La on Ba's site in BaB2Se4 (Cc) (in the growth that favours it most) was studied in r²SCAN+rVV10 with HSE06 band edges (remark: further charges may be stable), where its defect formation enthalpy with the Fermi energy at midgap equals 1.46 eV.
A samarium atom occupying a silver lattice site in silver copper sulfide (Pnma) (under the most favorable growth conditions for the defect) was studied in r²SCAN with HSE06 band edges (remark: further charges may be stable), where its defect formation enthalpy with the Fermi energy at midgap equals 3.15 eV.
As_S in PtS2 (R-3m, No. 166) (in the growth that favours it most) was studied in r²SCAN+rVV10 with HSE06 band edges, where its defect formation enthalpy with the Fermi energy at midgap equals 1.15 eV.
Cl_O in Mg2GeO4 (Fd-3m, No. 227) (in the growth that favours it most) was studied in r²SCAN with HSE06 band edges, where its defect formation enthalpy with the Fermi energy at midgap equals 2.05 eV.